[r2SCAN meta-GGA] Fe3Ir2Pt in P4/mmm: E above hull = 0.0 meV per atom, atomisation energy per atom = 5.91 eV/atom, total DOS at the Fermi energy = 0.55 per eV per atom, bare Sommerfeld coefficient = 7.74 mJ/(mol K²), D_calc = 15.29 g/cc, heat of formation with spin-orbit effects included = -0.247 eV/atom
[r2SCAN meta-GGA] ZrYbAs2 in R-3m: E above hull = 0.0 meV per atom, atomisation energy per atom = 4.87 eV/atom, total DOS at the Fermi energy = 0.38 per eV per atom, bare Sommerfeld coefficient = 3.60 mJ/(mol K²), D_calc = 7.79 g/cc, heat of formation with spin-orbit effects included = -1.520 eV/atom
[r2SCAN, quasi-harmonic to first order, at constant pressure, with the electrons' part, if any] Al16Sb15Te in I-43m: r2SCAN-calculated heat capacity Cp at 300 K = 736 J/(mol K)
[r2SCAN, harmonic, at constant volume] ZnHf2N in P6_3/mmc: constant-volume heat capacity at 298 K (r2SCAN, harmonic approximation) = 87.6 J/(mol K)
[r2SCAN, quasi-harmonic to first order, at constant pressure, with the electrons' part, if any] MoLaBO6 in P2_1: r2SCAN-calculated heat capacity Cp at 300 K = 156.6 J/(mol K)
[PBEsol+DMFT] NiCoLaAs2 in P4/nmm: γel = 7.350 mJ/(mol K²)
[r2SCAN meta-GGA] Pt2RuLa4 in Pbam: E above hull = 27 meV per atom, atomisation energy per atom = 5.61 eV/atom, total DOS at the Fermi energy = 0.60 per eV per atom, bare Sommerfeld coefficient = 9.87 mJ/(mol K²), D_calc = 8.69 g/cc, heat of formation with spin-orbit effects included = -0.808 eV/atom
[r2SCAN+rVV10, harmonic, at constant volume] ordered BaGe2Te1.5Se3.5 in R32: constant-volume heat capacity at 298 K (r2SCAN, harmonic approximation) = 190.4 J/(mol K)
[r2SCAN meta-GGA] SnLaSi in Cmcm: E above hull = 67 meV per atom, atomisation energy per atom = 4.60 eV/atom, total DOS at the Fermi energy = 0.42 per eV per atom, bare Sommerfeld coefficient = 3.00 mJ/(mol K²), D_calc = 5.86 g/cc, heat of formation with spin-orbit effects included = -0.651 eV/atom
[r2SCAN meta-GGA] YPt4Zn in F-43m: E above hull = 101 meV per atom, atomisation energy per atom = 5.53 eV/atom, total DOS at the Fermi energy = 0.33 per eV per atom, bare Sommerfeld coefficient = 4.74 mJ/(mol K²), D_calc = 14.71 g/cc, heat of formation with spin-orbit effects included = -0.789 eV/atom
[PBEsol+DMFT] ZrNbSb in Pnma, (100) surface, 14.7 Å film: γel = 4.968 mJ/(mol K²)
[r2SCAN meta-GGA] Fe in Fm-3m, at 2.5 GPa (remark: doubtful): average linear thermal expansion coefficient at 300 K = 8.836 ppm/K, average Grüneisen parameter at 300 K = 2.156, constant-pressure heat capacity at 300 K = 24.23 J/(mol K), entropy at 298.15 K = 26.33 J/(mol K) [measured: Fe (bcc, Im-3m) at ambient pressure: Grüneisen parameter 1.6 (298 K, from expansion, compressibility and heat capacity), heat capacity 25 J/(mol K) (293 K); Fe (cubic) at ambient pressure: linear thermal expansion coefficient 12 10⁻⁶/K (298 K); Fe (α, Im-3m) at ambient pressure: standard entropy 6.52 cal/(mol K) (298 K)]
[PBEsol+DMFT] Al5Ni2Sc in Immm: γel = 5.984 mJ/(mol K²)
[PBEsol+DMFT] WC-type NbN in P-6m2, +4.5% shear strain between [11-20] and [1-100]: γel = 0.304 mJ/(mol K²) [measured: unstrained NbN (phase not stated): Sommerfeld coefficient 2.6 mJ/(mol K²) (low-temperature specific heat)]
[PBEsol+DMFT] MoGe in P2_13: γel = 4.004 mJ/(mol K²)
[r2SCAN meta-GGA] IrLaB in Cmce: E above hull = 25 meV per atom, atomisation energy per atom = 6.50 eV/atom, total DOS at the Fermi energy = 0.45 per eV per atom, bare Sommerfeld coefficient = 3.18 mJ/(mol K²), D_calc = 9.92 g/cc, heat of formation with spin-orbit effects included = -0.755 eV/atom
[r2SCAN+rVV10] Cs2P2S6 in Immm: S_vib at 50 K = 63 J/(mol K), S_vib at 100 K = 141 J/(mol K), S_vib at 200 K = 256 J/(mol K), S_vib at 298 K = 338 J/(mol K), S_vib at 600 K = 499 J/(mol K), S_vib at 1000 K = 623 J/(mol K)
[r2SCAN meta-GGA] ordered Hf0.75Ti0.25C in Pm-3m: E above hull = 47 meV per atom, atomisation energy per atom = 7.79 eV/atom, total DOS at the Fermi energy = 0.12 per eV per atom, bare Sommerfeld coefficient = 0.56 mJ/(mol K²), D_calc = 10.95 g/cc, heat of formation with spin-orbit effects included = -1.015 eV/atom
[r2SCAN meta-GGA] InCuSeS in Cc: CV,m at 50 K = 35.2 J/(mol K), CV,m at 100 K = 64.4 J/(mol K), CV,m at 200 K = 87.2 J/(mol K), CV,m at 298 K = 93.6 J/(mol K), CV,m at 600 K = 98.0 J/(mol K), CV,m at 1000 K = 99.2 J/(mol K)
[r2SCAN meta-GGA] Ga5Ni2Zr in I4/mmm: E above hull = 40 meV per atom, atomisation energy per atom = 4.12 eV/atom, total DOS at the Fermi energy = 0.31 per eV per atom, bare Sommerfeld coefficient = 5.84 mJ/(mol K²), D_calc = 7.98 g/cc
[r2SCAN, quasi-harmonic to first order, at constant pressure, with the electrons' part, if any] VTiO3 in R3c: r2SCAN-calculated heat capacity Cp at 300 K = 96.0 J/(mol K)
[r2SCAN+rVV10] SbSe in P-3m1: CV,m at 50 K = 25.8 J/(mol K), CV,m at 100 K = 40.6 J/(mol K), CV,m at 200 K = 47.2 J/(mol K), CV,m at 298 K = 48.6 J/(mol K), CV,m at 600 K = 49.6 J/(mol K), CV,m at 1000 K = 49.8 J/(mol K)
[PBEsol+DMFT] Cu3NiAl6 in Amm2: γel = 8.80 mJ/(mol K²)
[r2SCAN meta-GGA] C40 NbGe2: S_vib at 50 K = 5.1 J/(mol K), S_vib at 100 K = 25.8 J/(mol K), S_vib at 200 K = 64.5 J/(mol K), S_vib at 298 K = 91.8 J/(mol K), S_vib at 600 K = 142.2 J/(mol K), S_vib at 1000 K = 180.0 J/(mol K)
[PBEsol+DMFT] Co2NiPt2Cu in I4/mmm: γel = 127.02 mJ/(mol K²)
[r2SCAN meta-GGA] GaAuCuMg in F-43m: E above hull = 117 meV per atom, atomisation energy per atom = 3.22 eV/atom, total DOS at the Fermi energy = 0.20 per eV per atom, bare Sommerfeld coefficient = 1.92 mJ/(mol K²), D_calc = 9.56 g/cc, heat of formation with spin-orbit effects included = -0.260 eV/atom
[PBEsol+DMFT] Mg3Y2Co2 in C2/m, +1.5% biaxial strain in the (010) plane: γel = 17.584 mJ/(mol K²)
[r2SCAN meta-GGA] AgPt12Sb3 in P4/mmm: E above hull = 66 meV per atom, atomisation energy per atom = 5.06 eV/atom, total DOS at the Fermi energy = 0.39 per eV per atom, bare Sommerfeld coefficient = 14.7 mJ/(mol K²), D_calc = 17.77 g/cc, heat of formation with spin-orbit effects included = -0.104 eV/atom
[PET-OMat, harmonic, at constant volume, on a structure that the potential relaxed and DFT didn't] MoVF8 in P2_1/c: constant-volume heat capacity CV at 298 K (MLIP, harmonic approximation) = 206 J/(mol K)
[PBEsol+DMFT] Zn5Rh2La(010) surface in Immm, 3.7 Å film: γel = 8.752 mJ/(mol K²)
[r2SCAN meta-GGA] InZn3La2 in Fmmm: E above hull = 42 meV per atom, atomisation energy per atom = 2.90 eV/atom, total DOS at the Fermi energy = 0.68 per eV per atom, bare Sommerfeld coefficient = 9.60 mJ/(mol K²), D_calc = 6.61 g/cc
[r2SCAN+rVV10] ordered Mg0.5Zn0.5Te in R3m: CV,m at 50 K = 20.2 J/(mol K), CV,m at 100 K = 34.6 J/(mol K), CV,m at 200 K = 44.6 J/(mol K), CV,m at 298 K = 47.4 J/(mol K), CV,m at 600 K = 49.2 J/(mol K), CV,m at 1000 K = 49.6 J/(mol K)